Formula	Space group	System	Functional	Remark	Result
rhombohedral In3Li2Ge3	R-3m, no. 166	-	DFT (r2SCAN)	-	theoretical density 5.23 g/cm³; E_coh 2.94 eV/atom; N(EF) 0.141 per eV per atom
monoclinic PtCoNd2O6	P21/c, no. 14	-	r²SCAN+U	-	square root of the a-axis mean-square displacement of Nd at 298 K 0.074 Å; root-mean-square displacement of neodymium atoms along b at 298 K 0.068 Å; Nd c-axis RMS displacement at 298 K 0.073 Å; square root of the a-axis mean-square displacement of Co at 298 K 0.071 Å; root-mean-square displacement of cobalt atoms along b at 298 K 0.071 Å; Co c-axis RMS displacement at 298 K 0.071 Å
Cu3PdO4	Cmmm	temperature: 300	Boltzmann equation in r²SCAN+U	without scattering by spins	average lattice thermal conductivity at room temperature (r2SCAN+U) 56.3 W/mK; smallest principal value of the lattice thermal conductivity tensor at room temperature from the Boltzmann transport equation with r²SCAN+U 42.00 W/mK; lattice thermal conductivity anisotropy κ_max/κ_min at room temperature (r2SCAN+U, BTE) 1.75
SrTa2S5O	Cm	+1% uniaxial strain along [001]	DFT-PBEsol	-	frequency of the lowest Γ-point optical mode (negative values denote imaginary frequencies) -39.35 cm-1